DFT results

Q: What does hybrid DFT (HSE06) give for the Si–Ti complex (Si_Ga–Ti_Ga) in monoclinic Ga2O3?
A: The defect magnetic moment μ in the q = +2 state is 0 μB and the defect magnetic moment μ in the q = +1 state is 1 μB.

Task: estimate the hybrid DFT (HSE06) result for F on O's site next to N on O's site in wurtzite ZnO (P63mc) (remark: F_O–N_O(+5) has rearranged away from the named sites; F_O–N_O(+5) may not be converged).
Answer: defect magnetic moment μ in the q = +5 state 1 μB

Q: What does hybrid DFT (HSE06) give for the Te–Si complex (Te_Si–Si_i) in diamond cubic Si (remark: the host may rearrange around Te_Si–Si_i(0))?
A: The defect magnetic moment μ in the q = 0 state is 0 μB.